First-principles data

r²SCAN predicts that Ag7Ca2 in No. 63 has an energy above the convex hull of 0.0 meV atom⁻¹, a cohesive energy (E_coh) of 2.91 eV atom⁻¹, a N(EF) of 0.34 per eV per atom, a bare linear specific-heat coefficient γb of 7.20 mJ/(mol K²) and a density ρ of 7.53 g/cc. r²SCAN predicts that Rh2AgSe4 in No. 227 has an energy above the convex hull of 6 meV atom⁻¹, a cohesive energy (E_coh) of 3.85 eV atom⁻¹, a N(EF) of 0.74 per eV per atom, a bare linear specific-heat coefficient γb of 12.18 mJ/(mol K²) and a density ρ of 7.06 g/cc. r²SCAN gives V3CSe3 in No. 11 an energy above the convex hull of 157 meV atom⁻¹, a cohesive energy (E_coh) of 4.93 eV atom⁻¹, a N(EF) of 0.28 per eV per atom, a bare linear specific-heat coefficient γb of 4.62 mJ/(mol K²) and a density ρ of 5.76 g/cc. r²SCAN predicts that Sc4Zr2In3N3 in C2/c has an energy above the convex hull of 30 meV atom⁻¹, a cohesive energy (E_coh) of 5.40 eV atom⁻¹, a N(EF) of 0.36 per eV per atom, a bare linear specific-heat coefficient γb of 10.2 mJ/(mol K²) and a density ρ of 6.00 g/cc.